Calculated properties

TaNiSi in F-43m was studied in WC, where its unit-cell volume equals 177.8 Å³, its number of formula units Z equals 4 and its volume per atom equals 14.82 Å³.

Within MS-B86bl, MgSc2B6 in P6/mmm is found to have a unit-cell volume of 90.47 Å³ and a number of atoms in the cell of 9.

Within DFT-r2SCAN, Tl2MnSiTe4 in I-42m is found to have a unit-cell volume (16 atoms) of 511.3 Å³.

Within DFT-r2SCAN, LiTlF4 in I41/a is found to have a unit-cell volume of 282.5 Å³ and a number of formula units Z of 4.

Within DFT-r2SCAN, SnGeO4 in Pnc2 is found to have a unit-cell volume of 125.9 Å³ and a number of formula units Z of 2.

Mg4SiGe in P4/mmm was studied in PET-MAD-S 1.6 (machine-learned potential), where its unit-cell volume equals 127.8 Å³ and its number of atoms in the cell equals 6.

Within PBEsol+U, AgCuAlInSe4 in I-4 is found to have a unit-cell volume of 385.1 Å³ and a number of formula units Z of 2.

Rb2LiTlF6 in Fm-3m was studied in PBE0, where its unit-cell volume (40 atoms) equals 628.8 Å³ and its volume per atom equals 15.72 Å³.

Within HISS, HfFe2Sn in Fm-3m is found to have a unit-cell volume of 229.8 Å³ and a number of formula units Z of 4.

RbInTe3 in P2_1/c was studied in r2SCAN+rVV10, where its unit-cell volume equals 809.4 Å³ and its number of formula units Z equals 4.

Within PET-MAD-S 1.6 (machine-learned potential), LiSrMgSiN3 in C2/m is found to have a unit-cell volume of 345.6 Å³ and a number of atoms in the cell of 28.

Within DFT-PBE, Co2PtNi in Cmmm is found to have a unit-cell volume of 98.45 Å³, a number of atoms in the cell of 8 and a volume per atom of 12.31 Å³.